Computed values

Task: estimate the r2SCAN+rVV10 result for C12H15N3O7S (space group P21).
Answer: electron DOS effective mass 9.7 m0, 300 K effective density of conduction-band states NC 7.6e+20 cm^-3, gap to the next-higher conduction band 0.00 eV, valence-band hole effective mass 18 m0, valence-band density-of-states effective mass 15 m0 and effective density of states for holes at room temperature 1.5e+21 cm^-3

Q: What does r2SCAN+rVV10 give for sodium beryllium indium chloride (NaBeInCl₄) (space group P2₁/m)?
A: The electron DOS effective mass is 0.93 m0, the 300 K effective density of conduction-band states NC is 2.2e+19 cm^-3, the gap to the next-higher conduction band is 0.56 eV, the valence-band hole effective mass is 1.1 m0, the valence-band density-of-states effective mass is 1.9 m0 and the effective density of states for holes at room temperature is 6.5e+19 cm^-3.

Q: What does r2SCAN+rVV10 give for sodium zinc scandium chloride (NaZnScCl₆) (space group P-31c)?
A: The electron DOS effective mass is 4.7 m0, the 300 K effective density of conduction-band states NC is 2.5e+20 cm^-3, the gap to the next-higher conduction band is 0.00 eV, the valence-band hole effective mass is 5.9 m0, the valence-band density-of-states effective mass is 17 m0 and the effective density of states for holes at room temperature is 1.8e+21 cm^-3.

Q: What does r2SCAN give for strontium gallium hafnium oxide (Sr₃Ga₂HfO₈) (space group P-3m1)?
A: The electron DOS effective mass is 0.43 m0, the 300 K effective density of conduction-band states NC is 7e+18 cm^-3, the gap to the next-higher conduction band is 1.21 eV, the valence-band hole effective mass is 6.6 m0, the valence-band density-of-states effective mass is 9.5 m0 and the effective density of states for holes at room temperature is 7.4e+20 cm^-3.

Task: estimate the r2SCAN result for CsBePO4 (space group Pnma).
Answer: electron DOS effective mass 0.50 m0, 300 K effective density of conduction-band states NC 8.8e+18 cm^-3, gap to the next-higher conduction band 0.47 eV, valence-band hole effective mass 1.8 m0, valence-band density-of-states effective mass 4.5 m0 and effective density of states for holes at room temperature 2.4e+20 cm^-3

Q: What does r2SCAN+U give for calcium manganese oxide (Ca₂MnO₄) (space group Cmce)?
A: The electron DOS effective mass is 1.6 m0, the 300 K effective density of conduction-band states NC is 5.1e+19 cm^-3, the ΔE to next CB (same spin) is 1.07 eV, the valence-band hole effective mass is 2.2 m0, the valence-band density-of-states effective mass is 3.0 m0 and the effective density of states for holes at room temperature is 1.3e+20 cm^-3.

Q: What does r2SCAN+U give for sodium aluminum chromium fluoride (Na₂AlCrF₈) (space group Cmmm)?
A: The electron DOS effective mass is 11 m0, the 300 K effective density of conduction-band states NC is 8.9e+20 cm^-3, the ΔE to next CB (same spin) is 0.78 eV, the exchange splitting between the conduction band minima of the two spin channels is 1.12 eV, the valence-band density-of-states effective mass is 23 m0 and the effective density of states for holes at room temperature is 2.8e+21 cm^-3.

Q: What does r2SCAN+U+rVV10 give for RbCoMoCl6 (space group C2)?
A: The electron DOS effective mass is 21 m0, the 300 K effective density of conduction-band states NC is 2.4e+21 cm^-3, the ΔE to next CB (same spin) is 0.67 eV, the exchange splitting between the conduction band minima of the two spin channels is 1.16 eV, the valence-band hole effective mass is 4.0 m0 and the valence-band density-of-states effective mass is 2.4 m0.